Computed values

According to r²SCAN+rVV10, CdCr2VO6 (R3, #146) (remark: another spin order may be lower) has a total magnetic moment of 7.0 μB/formula unit.

At the r²SCAN+U+rVV10 level, Pb2CuO2Cl2 (I4/mmm, #139) shows a net moment per formula unit of 0.00 μB.

According to r²SCAN+rVV10, Ga3AlP4 (I-42m, #121) has a total magnetic moment of 0.00 μB per formula unit.

At the rev-vdW-DF2 level, Ge2SeS (P3m1, #156) shows a net magnetic moment of 0.00 μB per formula unit.

According to HSEsol, Mn3CoSn8 (P422, #89) (remark: another spin order may be lower) has a net moment per formula unit of 1.67 μB.

At the r²SCAN+rVV10 level, CuMgNiCoSe4 (Cmm2, #35) shows a net moment of 0.66 μB/formula unit.

At the r2SCAN level, Ni4GaGe (Pmc21, #26) shows a net moment of 0.00 μB/formula unit.

At the r²SCAN+D4 level, NbSiS2Br6 (P-1) shows a total magnetic moment of 0.00 μB per formula unit.

At the r²SCANh level, RbPd3O6 (C2/m, #12) (remark: the magnetic order is undecided) shows a magnetic moment of 0.00 μB per formula unit.

At the r2SCAN level, Mg4Rh5Hg2 (I4/mmm, #139) shows a net moment of 0.00 μB/formula unit.

At the r²SCANh level, Cu16Ga15BTe16S16 (P1, #1) shows a total spin moment of 0.00 μB/formula unit.

At the r²SCAN+rVV10 level, TlPm4Se3 (I4/mmm, #139) (remark: 4f moments left out) shows a magnetic moment per formula unit of 0.00 μB.